DFT results

InAlN2 (space group Pna21) by DFT (r2SCAN) => peak electromechanical coupling k² of the shear thickness mode 5.6 %, maximum e31,f of a clamped film 0.99 C/m², (e31,f²/ε)_max 9.6 GPa
GaAl4P5 (space group No. 44) by DFT (r2SCAN) => peak electromechanical coupling k² of the shear thickness mode 0.0 %, maximum e31,f of a clamped film 0.02 C/m², (e31,f²/ε)_max 0 GPa
BiB2O4(OH) (space group No. 144) by DFT (r2SCAN) => peak electromechanical coupling k² of the shear thickness mode 9.8 %, maximum e31,f of a clamped film 0.77 C/m², (e31,f²/ε)_max 3.0 GPa
Cu2HgSiSe2S2 (space group No. 42) by DFT (r2SCAN) => peak electromechanical coupling k² of the shear thickness mode 7.6 %, maximum e31,f of a clamped film 0.74 C/m², (e31,f²/ε)_max 4.2 GPa